Simulation summary

With r²SCAN, we obtain for La$_{2}$Cu$_{15}$Zn$_{2}$ in R$\bar{3}$m an adsorption energy of F by r2SCAN of -2.035 eV.